DFT results

Q: What does r2SCAN give for MnN in I4/mmm, tetragonal?
A: The unit-cell volume (Z = 2) is 36.71 Å³.

Q: What does HSE06 give for ordered Mg₀.₅Zn₀.₅CN₂ in I2₁2₁2₁, orthorhombic?
A: The unit-cell volume is 440.4 Å³ and the number of atoms in the cell is 32.